DFT results

With DFT-r2SCAN, we obtain for K5Co2S6 (Cm) a volume of the conventional unit cell (Z = 2) of 743.6 Å³ and a volume per atom of 28.60 Å³.
Calculations on RuIrO4 (Cmmm) with MACE-MPA-0 (machine-learned potential) yield a volume of the unit cell of 132.2 Å³, a number of atoms in the cell of 12 and a volume per atom of 11.02 Å³.
Calculations on CaCrO4 (Imma) with DFT-r2SCAN yield a unit-cell volume (Z = 4) of 334.6 Å³ and a volume per atom of 13.94 Å³.
Calculations on Ti8ZnC4 (I4/m) with PET-OMAD-S (machine-learned potential) yield a volume of the unit cell (Z = 2) of 338.5 Å³.